Simulation summary

When IrSi3 [#186] is calculated with vdW-DF2, the unit cell volume is 141.3 Å³, the number of atoms in the cell is 8 and the volume per atom is 17.66 Å³. When Sn4SSe2Te [#12] is calculated with PBEsol, the unit cell volume is 427.4 Å³ and the number of formula units Z is 2. We ran PW91 on LaTiO2Se [#123] and found that its volume of the unit cell is 83.16 Å³, its number of formula units Z is 1 and its volume per atom is 16.63 Å³. We ran r2SCAN+D3(BJ) on In3SbTe6 [#6] and found that its cell volume V is 319.1 Å³, its number of atoms in the cell is 10 and its volume per atom is 31.91 Å³. We ran PET-OMat-S (machine-learned potential) on gamma-TiAl and found that its unit-cell volume is 32.46 Å³, its number of formula units Z is 1 and its volume per atom is 16.23 Å³. When C16 Zr2Ni [#140] is calculated with r2SCAN, the unit-cell volume (12 atoms) is 219.7 Å³ and the volume per atom is 18.31 Å³. When TlRhTe2 [P-3m1] is calculated with r2SCAN+rVV10, the cell volume V is 107.5 Å³, the number of formula units Z is 1 and the volume per atom is 26.88 Å³. We ran HSE12s on InGa2B2P5 [#160] and found that its conventional cell volume (hexagonal axes) is 529.1 Å³ and its number of formula units Z is 3. When GeSi2O6 [#15] is calculated with r2SCAN, the volume of the unit cell is 461.2 Å³, the number of atoms in the cell is 36 and the volume per atom is 12.81 Å³. We ran PBEsol on MgAg2GeSe4 [#82] and found that its unit cell volume (Z = 2) is 403.4 Å³. We ran r2SCAN+U+rVV10 on KFe3F7 [R-3] and found that its unit cell volume (hexagonal axes, 66 atoms) is 1046 Å³. We ran SevenNet-0 (machine-learned potential) on TaNb5N6 [#189] and found that its conventional cell volume (Z = 1) is 131.0 Å³ and its volume per atom is 10.92 Å³. When BeAg2SnTe4 [I-42m] is calculated with PET-OMat-S (machine-learned potential), the conventional cell volume (16 atoms) is 496.2 Å³ and the volume per atom is 31.01 Å³. We ran SevenNet-0 (machine-learned potential) on AuGe2SiP4 [#42] and found that its unit cell volume is 673.0 Å³, its number of atoms in the cell is 32 and its volume per atom is 21.03 Å³. We ran r2SCAN on m-HfO2 and found that its cell volume is 136.5 Å³ and its number of formula units Z is 4. When Hg2GePbP4 [#82] is calculated with LDA, the unit cell volume (16 atoms) is 384.0 Å³. We ran r2SCAN on ZrPtAuIn [#216] and found that its conventional cell volume is 299.2 Å³ and its number of formula units Z is 4. We ran rSCAN on IrSn2 [#225] and found that its conventional cell volume is 258.6 Å³ and its number of atoms in the cell is 12. When ordered Mg0.5Zn0.5O [#166] is calculated with PET-OMat-S (machine-learned potential), the cell volume (hexagonal axes, 12 atoms) is 119.1 Å³. We ran GAM on NiPtAl2 [P4/mmm] and found that its unit cell volume is 54.02 Å³ and its number of formula units Z is 1. When TaPb2SiGe4 [#111] is calculated with PET-OMat-S (machine-learned potential), the unit-cell volume (Z = 1) is 225.6 Å³. We ran r2SCANh on TlBa24N8F23 [#8] and found that its unit cell volume is 2594 Å³ and its number of atoms in the cell is 112. When Mg2SnSb2 [P-3m1] is calculated with r2SCAN+rVV10, the unit cell volume (5 atoms) is 140.4 Å³. When BiOF [#156] is calculated with PBEsol+D3(BJ), the cell volume is 47.92 Å³ and the number of formula units Z is 1.